Computed values

* Ti2NiAl (space group P4/mmm, no. 123): r2SCAN meta-GGA formation enthalpy -0.38 eV atom⁻¹